DFT results

NbSi₃CGe₃ in No. 160 by PET-OMat-S (machine-learned potential) -> lowest optical phonon at the zone centre (negative if imaginary) 51.45 cm⁻¹
In₄Se₃S in No. 160, -0.5% [112̄0] uniaxial strain by r²SCAN+D3(BJ) -> lowest optical phonon at the zone centre (negative if imaginary) 18.10 cm⁻¹
ScIr₂Ga₂ in No. 139 by r²SCAN -> lowest optical phonon at the zone centre (negative if imaginary) 53.03 cm⁻¹
Ba₉Te₂Se in No. 12 by GGA-PBEsol -> lowest optical phonon at the zone centre (negative if imaginary) 19.02 cm⁻¹
MgTiRuIr in No. 216, +1% isotropic strain within the (111) plane by GGA-PBEsol -> lowest optical phonon at the zone centre (negative if imaginary) 155.1 cm⁻¹
InScAu₂Si₂ in No. 187 by HSE -> lowest optical phonon at the zone centre (negative if imaginary) 74.59 cm⁻¹
BaCuZnIn in R3m by HSE -> lowest optical phonon at the zone centre (negative if imaginary) 57.80 cm⁻¹
Hf2SnSSe5 in P3m1 by rVV10 -> lowest optical phonon at the zone centre (negative if imaginary) 17.24 cm⁻¹
Cu₂SnCl₆ in No. 146, -3% isotropic strain within the (0001) plane by HSE06+D3(BJ) -> lowest optical phonon at the zone centre (negative if imaginary) 59.46 cm⁻¹
MoNb₂Al₉ in No. 69 by PET-MAD-S 1.6 (machine-learned potential) -> lowest optical phonon at the zone centre (negative if imaginary) 95.26 cm⁻¹
PtAlSi in No. 216 by PET-MAD-S 1.6 (machine-learned potential) -> lowest optical phonon at the zone centre (negative if imaginary) 230.7 cm⁻¹
Ti₃W₃Ge₂Si in No. 189 by GGA-PBEsol -> lowest optical phonon at the zone centre (negative if imaginary) 104.1 cm⁻¹